[DFT-r2SCAN] behoite (beryllium dihydroxide): zz component of the Be electric-field-gradient tensor in its principal axis system = 0.07 ×10²¹ V/m², η of the EFG at Be = 0.55, Be quadrupolar coupling constant C_Q (absolute value) = 0.089 MHz, maximum beryllium nuclear quadrupole resonance (NQR) frequency = 0.047 MHz